DFT results

Q: What does r²SCAN give for Nb4CuC2S (P-6m2, no. 187)?
A: The volume of the unit cell (8 atoms) is 110.3 Å³.

Task: estimate the r²SCAN result for La2NiRh3Sb4 (P-4m2, no. 115).
Answer: volume of the unit cell 215.5 Å³ and number of atoms in the cell 10

Q: What does PBE give for HfTa5N6 (C2/m, no. 12)?
A: The unit cell volume is 263.4 Å³ and the number of formula units Z is 2.

Task: estimate the r2SCAN+rVV10 result for Cs2PuO5 (P4/mmm).
Answer: volume of the conventional unit cell 186.2 Å³ and number of formula units Z 1

Q: What does PBEsol give for TaNb2N3 (Immm, no. 71)?
A: The cell volume V (12 atoms) is 126.2 Å³.

Task: estimate the AM05 result for NaMgBi (P4/nmm).
Answer: volume of the unit cell (Z = 2) 173.9 Å³ and volume per atom 28.98 Å³

Q: What does rev-vdW-DF2 give for WReS4 (P-6m2, no. 187)?
A: The unit cell volume (6 atoms) is 106.9 Å³ and the volume per atom is 17.82 Å³.

Q: What does PET-MAD-S 1.6+D3(BJ) (machine-learned potential) give for Ba2Ag2SeTeCl2 (P4mm, no. 99)?
A: The unit-cell volume (8 atoms) is 219.2 Å³.

Q: What does r2SCAN+rVV10 give for Tl3Ca2PaSe6 (C2/m, no. 12)?
A: The conventional cell volume is 698.4 Å³ and the number of atoms in the cell is 24.

Task: estimate the HSE06 result for FeRu2Co3Ga6 (C2/m, no. 12).
Answer: unit-cell volume (Z = 2) 293.5 Å³ and volume per atom 12.23 Å³

Q: What does r²SCAN give for BeMoO4 (I-4, no. 82)?
A: The cell volume V is 229.0 Å³, the number of atoms in the cell is 12 and the volume per atom is 19.08 Å³.

Task: estimate the SevenNet-0 (machine-learned potential) result for InSc3O6 (Cm, no. 8).
Answer: cell volume V (20 atoms) 253.6 Å³

Q: What does PBEsol give for SrLa2SnO6 (P21/c, no. 14)?
A: The unit cell volume is 308.7 Å³, the number of formula units Z is 2 and the volume per atom is 15.44 Å³.

Task: estimate the r²SCAN result for La5InN4 (P63/mmc, no. 194).
Answer: conventional cell volume (Z = 2) 423.8 Å³

Task: estimate the r²SCAN result for LaY5In3 (P63/mcm, no. 193).
Answer: unit cell volume (Z = 2) 522.7 Å³ and volume per atom 29.04 Å³

Task: estimate the r2SCAN+U result for Ca12Co7ScO24 (C2).
Answer: unit cell volume (Z = 2) 990.9 Å³